First-principles data

Formula, Space group, Functional, Result
tin bismuth bromide (SnBiBr), P3m1, LDA, unit cell volume 85.80 Å³; number of atoms in the cell 3
Li₂GaAlSe₂S₂, C2, PBEsol, unit cell volume 334.8 Å³; number of formula units Z 2
zircon-type HoVO₄, -, HSE06, unit cell volume 313.9 Å³; number of atoms in the cell 24
silver scandium fluoride (AgScF₄), P4/mmm, LDA, unit cell volume (6 atoms) 71.49 Å³
LaIr intermetallic, Cmcm, r2SCAN, unit cell volume 191.9 Å³; number of atoms in the cell 8
niobium tungsten tantalum germanide (NbWTa₂Ge₈), Pmmm, PBEsol, unit cell volume (12 atoms) 187.8 Å³
zirconium lithium silicide (ZrLiSi), P6̄m2, HISS, unit cell volume 47.48 Å³; number of formula units Z 1; volume per atom 15.83 Å³
Ag₄TeO₅, I4/m, r2SCAN, unit cell volume (20 atoms) 275.0 Å³
Pd₂Ni intermetallic, P1̄, EAM (force field), unit cell volume 82.70 Å³; number of atoms in the cell 6
silver selenide (Ag₂Se), I4₁/amd, HSE06, unit cell volume 277.6 Å³; number of atoms in the cell 12
zinc iron titanium oxide (Zn₁₁Fe₆Ti₆O₃₂), R3̄m, r2SCAN+U, unit cell volume (hexagonal axes) 1797 Å³; number of formula units Z 3
ScInN2, P3m1, r2SCAN, unit cell volume (4 atoms) 59.73 Å³; volume per atom 14.93 Å³
alpha-GeSe, Pnma, rev-vdW-DF2, unit cell volume 187.2 Å³; number of formula units Z 4; volume per atom 23.40 Å³
CsAlGeSi₄, P4₂/mmc, r2SCAN, unit cell volume 334.3 Å³; number of atoms in the cell 14
CoPS, Pmn2₁, PBE, unit cell volume (6 atoms) 81.48 Å³
CSi₉, R3m, MACE-MPA-0 (machine-learned potential), "unit cell volume (hexagonal axes, 30 atoms) 556.0 Å³"